r²SCAN gives a NiSi2/Si (111) stack, with segregated Zn an interfacial energy γ of 0.37 J/m^2.
HSE06 + spin-orbit coupling predicts that p-type conduction in ZnInAlO4 (Cmcm) has a thermoelectric power at 300 K and a carrier density of 1e+18 cm⁻³ of 610 uV/K, a thermoelectric power at 300 K and a carrier density of 1e+19 cm⁻³ of 412 uV/K, a thermoelectric power at 300 K and a carrier density of 1e+20 cm⁻³ of 223 uV/K and a thermoelectric power at 300 K and a carrier density of 1e+21 cm⁻³ of 88 uV/K.
r²SCAN predicts that Al2B4N5Sb (R3) has a C13 of 75.66 GPa, a C33 of 236.7 GPa, a C44 of 64.97 GPa, a ν_VRH of 0.256, a longitudinal wave velocity of the polycrystalline aggregate of 8.773 km s⁻¹ and a transverse sound velocity vt of the polycrystalline aggregate of 5.023 km s⁻¹.
optB88-vdW predicts that ordered Cd0.5Hg0.5S (I-42d) (biaxially strained by +1.5% in the (100) plane) (remark: without LO-TO splitting) has an ω_max(Γ) of 284 1/cm.
r²SCAN predicts that BaIr2O5 (P-1) has a decomposition energy (negative if stable) of 57 meV per atom.
HSE06 + spin-orbit coupling predicts that the AlxGa1−xAs (x = 0.625)/InxAl1−xP (x = 0.25) interface, strained to GaAs (001) has a CBM of In0.25Al0.75P relative to Al0.625Ga0.375As of -0.401 eV, a VBM of Al0.625Ga0.375As relative to In0.25Al0.75P of 0.496 eV, a theoretical energy gap of Al0.625Ga0.375As of 1.955 eV and a theoretical energy gap of In0.25Al0.75P of 2.049 eV.
PET-OMat-S (machine-learned potential) gives HfRh2Ga (I4/mmm) a lowest zone-center optical phonon frequency (negative if imaginary) of 134.6 1/cm.
r²SCAN gives Ti5Zn (Cmmm) a single-crystal elastic constant C11 of 145 GPa, a single-crystal elastic constant C12 of 97.7 GPa, a single-crystal elastic constant C13 of 82.3 GPa, a single-crystal elastic constant C22 of 144 GPa, a single-crystal elastic constant C23 of 91.4 GPa and a single-crystal elastic constant C33 of 145 GPa.
HSE predicts that iron trigallide (P4_2/mnm) has a theoretical direct gap Eg^dir of 1.54 eV and a theoretical fundamental gap including spin–orbit effects of 0.97 eV.
r2SCAN+rVV10 shifted to the HSE06 gap predicts that LaCuTeSe (P2_1/c) has a theoretical absorption onset relative to the band gap of 0.06 eV, a direct absorption onset at α = 10 μm⁻¹ of 2.20 eV, a direct absorption coefficient at 589 nm of 7.6 per μm and an ideal PCE at 0.5 μm absorber thickness (direct transitions only) of 28.8 %.
r2SCAN+rVV10 gives CsAuCl3 (112)/GaSb (110) an interface separation energy of 0.846 J/m^2, a shortest distance across the interface of 2.23 Å and a dipole potential step across the interface of 0.671 eV.
r2SCAN+rVV10 gives the Mössbauer hyperfine parameters of 121Sb in RbSbBr6 (C2/c) a Sb IS vs. InSb of 2.57 mm/s, a signed quadrupole coupling constant (QCC) of Sb of -0.83 mm/s, an electric field gradient Vzz at Sb of 1.89 ×10²¹ V/m² and a ηQ(Sb) of 0.36.